DFT results

We ran r2SCAN on the terbium nickel germanide TbNiGe2 in Cmcm, No. 63 and found that its R(450 nm) is 48 %, its R(550 nm) is 46 %, its R(633 nm) is 50 % and its R(650 nm) is 50 %.

We ran r2SCAN on TmIr2 in Fd-3m and found that its R(450 nm) is 66 %, its R(550 nm) is 67 %, its R(633 nm) is 66 % and its R(650 nm) is 65 %.

When CuBa2Te2F2 in P-4m2, No. 115 is calculated with r2SCAN+rVV10, the R(450 nm) is 18 %, the R(550 nm) is 12 %, the R(633 nm) is 16 % and the R(650 nm) is 15 %.

We ran r2SCAN on the Mg-Cu-Ag compound MgCuAg2 in I-4m2, No. 119 and found that its R(450 nm) is 43 %, its R(550 nm) is 86 %, its R(633 nm) is 93 % and its R(650 nm) is 94 %.